We ran r²SCAN+rVV10 on Al2Se2ICl (space group Cm) and found that its heat of formation is -1.12 eV per atom.
We ran hybrid DFT (HSE06) on the HfMoO4(010) surface (space group C2/m) (top layer O, then HfMoO2, from the bulk band edges) and found that its CBM depth below vacuum is 4.74 eV.
We ran DFT (PBEsol) on white tin (Sn) (+3% axial strain in the [110] direction) and found that its near-Fermi-level density of states (DOS, window half-width ≈ 0.2 eV) is 0.482 states/eV per atom, its average band velocity magnitude at E_F is 12.81 10⁵ m/s, its ħω_p (directional average) is 9.128 eV, its product of resistivity and electron mean free path, averaged over directions is 8.302 10⁻¹⁶ Ω m², its strain energy is 3.390 meV per atom and its uniaxial stress (+ tensile, − compressive) is 1.518 GPa.
We ran DFT (r2SCAN) on Cu2Au2Ga (space group C2/c) and found that its single-crystal elastic constant C46 is -1.4 GPa.
When C4H12N6O3 (space group P-1) is calculated with r²SCAN+rVV10, the Pugh's ductility index (B/G) is 2.16, the longitudinal wave speed c_L is 3.98 km/s, the v_t is 2.13 km/s, the mean acoustic wave velocity is 2.38 km/s, the T_D is 347 K and the κ_min is 1.1 W m⁻¹ K⁻¹.
When Li2Ca7TlN2 (space group Cmmm) is calculated with DFT (r2SCAN), the average Li Bader charge is 0.82 e, the average Ca Bader charge is 1.25 e, the average Tl Bader charge is -2.55 e and the average N Bader charge is -2.15 e.
When ordered GdAgTe0.5Se1.5 (space group Cm) is calculated with hybrid DFT (HSE06), the theoretical VBM–CBM gap is 1.52 eV.
We ran DFT (r2SCAN) on wollastonite (CaSiO3) (space group P-1) and found that its root-mean-square displacement of calcium atoms along a at 298 K is 0.081 Å, its b-axis RMS displacement of Ca at 298 K is 0.077 Å, its √⟨u_c²⟩ of Ca at 298 K is 0.082 Å, its root-mean-square displacement of silicon atoms along a at 298 K is 0.070 Å, its b-axis RMS displacement of Si at 298 K is 0.065 Å and its √⟨u_c²⟩ of Si at 298 K is 0.069 Å.
When Ni5PdP2 (space group Immm) is calculated with DFT (r2SCAN), the Drude plasma energy ħΩ_p is 3.11 eV, the square root of the mean-square Fermi velocity is 2.70 ×10⁵ m/s, the λ × ρ_0 is 16.2 ×10⁻¹⁶ Ω m², the smallest principal plasma frequency is 2.71 eV, the maximum plasma frequency is 3.54 eV and the ρ × λ (best axis) is 14.7 ×10⁻¹⁶ Ω m².
We ran MACE-MPA-0 (machine-learned potential) on Co5Ni2Si2Ge2 (space group P3m1) and found that its Hill shear modulus is 59.72 GPa, its Young's modulus (Voigt–Reuss–Hill average) is 161.4 GPa, its elastic constant C11 is 300.4 GPa, its elastic constant C12 is 187.9 GPa, its elastic constant C13 is 97.75 GPa and its elastic constant C33 is 281.0 GPa.
When PrVO3 (space group P21/c) is calculated with r²SCAN+U shifted to the HSE06 gap (remark: 4f levels left out), the lowest photon energy with direct absorption coefficient α_dir ≥ 1 μm⁻¹ is 2.90 eV, the theoretical absorption threshold measured from the band-gap energy is 0.03 eV, the lowest photon energy with direct absorption coefficient α_dir ≥ 10 μm⁻¹ is 2.94 eV, the direct-transition absorption coefficient α(589 nm) is 0.00 per μm and the photovoltaic efficiency limit of a 0.5 μm film from direct optical transitions is 5.4 %.
We ran r²SCAN shifted to the HSE06 gap on RbLaPdO3 (space group C2/m) and found that its theoretical absorption threshold measured from the band-gap energy is 1.13 eV, its lowest photon energy with direct absorption coefficient α_dir ≥ 10 μm⁻¹ is 3.54 eV, its direct-transition absorption coefficient α(589 nm) is 0.00 per μm and its photovoltaic efficiency limit of a 0.5 μm film from direct optical transitions is 2.7 %.
When n-type carriers in BOS (space group P1) is calculated with r²SCAN with spin–orbit coupling, the Seebeck coefficient at room temperature and a carrier concentration of 1e+18 cm⁻³ is -683 μV K⁻¹, the Seebeck coefficient at room temperature and a carrier concentration of 1e+19 cm⁻³ is -485 μV K⁻¹, the Seebeck coefficient at room temperature and a carrier concentration of 1e+20 cm⁻³ is -287 μV K⁻¹ and the Seebeck coefficient at room temperature and a carrier concentration of 1e+21 cm⁻³ is -94 μV K⁻¹.
We ran DFT (r2SCAN) on La3Rh2Cu2Si4 (space group Immm) and found that its single-crystal elastic constant C44 is 67.8 GPa, its single-crystal elastic constant C55 is 66.2 GPa and its single-crystal elastic constant C66 is 82.0 GPa.
When CrIr3 (space group Pmmn) is calculated with DFT (r2SCAN), the magnitude of m_s(Cr) with SOC is 2.19 μ_B and the magnitude of m_s(Ir) with SOC is 0.20 μ_B.
We ran PET-OMat-S (machine-learned potential) on Sn2C9Si5 (space group R3m) and found that its elastic constant C44 is 87.08 GPa, its Poisson's ratio (Hill) is 0.305, its longitudinal sound velocity v_l (polycrystalline) is 7.493 km/s, its transverse sound velocity v_t of the polycrystalline aggregate is 3.971 km/s and its θ_D^el is 583.5 K.